crystal & symmetry & case & method & result \\
\hline
zircon-type ScVO4 & I41/amd & electrons & PBEsol on HSE06 bands & drift mobility at 300 K 30 cm² V⁻¹ s⁻¹; weighted carrier mobility at 300 K 34 cm² V⁻¹ s⁻¹; diffusivity D (T = 300 K) 0.78 cm²/s; τ$_m$(300 K) 19 fs; acoustic-mode share of the electrical resistance to the nearest 5 per cent 0.00; conductivity mass (300 K) 1.1 m_0 \\
C$_{26}$H$_{32}$N$_8$O$_6$S$_2$ & P-1, #2 & - & r2SCAN+rVV10 & 2p orbital population per N atom (occupied states) 3.8; nitrogen 2p band centre (filled states only, valence band top at zero) -5.01 eV; 3p orbital population per S atom (occupied states) 1.5; sulfur 3p band centre (filled states only, valence band top at zero) -7.86 eV \\